At the DFT (r2SCAN) level, Y3Zr4N8 (C2/m, no. 12) shows a magnetic moment per formula unit of 0.00 μB.
At the DFT (r2SCAN) level, Ta3Mn2 (P4/mmm) shows a total magnetic moment of 0.00 μB per formula unit.